Fe$_{2}$InS$_{2}$ [No. 139] by SCAN+rVV10 → volume of the conventional unit cell (10 atoms) 169.0 Å³
MgIn2SeSTe2 [Cm] by PBEsol → unit cell volume (14 atoms) 426.4 Å³
NiSi [No. 216] by GFN1-xTB (tight binding) → unit cell volume 144.2 Å³, number of atoms in the cell 8, volume per atom 18.03 Å³
Hf$_{2}$S$_{3}$ [No. 148] by SevenNet-0 (machine-learned potential) → unit-cell volume (hexagonal axes, Z = 6) 612.2 Å³
CaRhSn [P4/nmm] by HSE06 → unit cell volume 139.1 Å³, number of atoms in the cell 6
RbBeCl$_{3}$ [No. 36] by r2SCAN+D3(BJ) → volume of the conventional unit cell 510.2 Å³, number of atoms in the cell 20, volume per atom 25.51 Å³
Y$_{3}$RhTe [No. 11] by r2SCAN+rVV10 → unit-cell volume 287.1 Å³, number of atoms in the cell 10
UAl$_{3}$ [No. 221] by MACE-MPA-0 (a learned potential that was trained on PBE), at its own relaxed structure and not DFT's → cell volume (Z = 1) 76.80 Å³
ordered Hf$_{0.125}$Ti$_{0.875}$N [No. 225] by r2SCAN → unit cell volume 625.3 Å³, number of atoms in the cell 64
InGa$_{5}$BAs$_{7}$ [No. 160] by r2SCAN → volume of the conventional unit cell (hexagonal axes, Z = 3) 936.5 Å³, volume per atom 22.30 Å³
Pt$_{3}$Si$_{2}$ [No. 166] by r2SCAN → conventional cell volume (hexagonal axes) 486.4 Å³, number of atoms in the cell 30
MoAs$_{2}$ [No. 12] by r2SCAN → volume of the unit cell (Z = 4) 203.5 Å³
BaSn3 [Pm-3m] by r2SCAN → unit cell volume (4 atoms) 122.6 Å³, volume per atom 30.65 Å³
Li2AgAsI6 [R-3] by PBE0 → unit cell volume (hexagonal axes, 30 atoms) 957.5 Å³
LaPd$_{2}$Ga [No. 194] by MACE-MPA-0 (machine-learned potential) → unit cell volume (Z = 2) 168.6 Å³
CuPbF6 [P3] by r2SCAN → unit cell volume (24 atoms) 330.6 Å³
TiSi$_{2}$O$_{6}$ [No. 5] by PBE → unit-cell volume (Z = 2) 271.0 Å³
Tl$_{3}$TiBr$_{6}$ [No. 14] by r2SCAN+U+rVV10 → conventional cell volume (Z = 2) 644.2 Å³
TlSrCrCl$_{6}$ [No. 163] by r2SCAN+U+rVV10 → volume of the conventional unit cell (18 atoms) 526.9 Å³
MgCN$_{2}$ [No. 166] by PBEsol → unit cell volume (hexagonal axes) 129.9 Å³, number of atoms in the cell 12
ordered Cd$_{0.75}$Zn$_{0.25}$O [No. 65] by PBEsol → volume of the conventional unit cell 196.5 Å³, number of atoms in the cell 16
B2 Mg$_{0.5}$Hg$_{0.5}$ by r2SCAN → unit cell volume 41.08 Å³, number of atoms in the cell 2
ScCu$_{4}$Sn [No. 216] by GAM → volume of the unit cell 372.8 Å³, number of atoms in the cell 24
Rb2Na2SeTe [P4mm] by r2SCAN0 → unit-cell volume 203.0 Å³, number of formula units Z 1, volume per atom 33.84 Å³